{"formula": "Ga1 O4 Sc1 Zn1", "sg": "Imma", "xc": "r2SCAN meta-GGA", "mass-specific isochoric heat capacity at 298 K [J/g·K]": 0.549}
{"formula": "Ba1 O6 Pt1 U1", "sg": "P-31c", "xc": "r2SCAN meta-GGA", "mean atomic volume [Å3/atom]": 16.5}
{"formula": "Ge1 S1 Se1", "sg": "P2_1/c", "case": "Se-on-S antisite", "xc": "r²SCAN+rVV10 with HSE06 band edges", "PL band width W(300 K) for electron capture by the +1 state [eV]": 0.38}
{"formula": "Li1 O6 Ra2 Re1", "sg": "Fm-3m", "xc": "r²SCAN with spin–orbit coupling", "spin splitting of the valence band [meV]": 0.00, "k-linear spin-splitting coefficient of the valence band [eV Å]": 0.00, "spin-splitting energy ΔE (CB) [meV]": 0.00, "k-linear conduction-band spin-splitting coefficient [eV Å]": 0.00}